Simulation summary

Fe4 Nb1 Rh1 (space group F-43m) by r2SCAN → elastic modulus c11 279 GPa, elastic modulus c12 143 GPa, elastic modulus c44 102 GPa
Zr8ON2 (space group C2/m) by r2SCAN → real part of the relative permittivity at 633 nm 3.4, imaginary part of the dielectric constant at a wavelength of 633 nm 20